Ag₃TaTe₂Se₂ (space group No. 35) was studied in r²SCAN + SOC, where its Seebeck coefficient S_a of the undoped material at 900 K equals 440 μV K⁻¹, its intrinsic S_bb(900 K) equals 468 μV K⁻¹ and its intrinsic Seebeck coefficient along the c axis at 900 K equals 398 μV K⁻¹.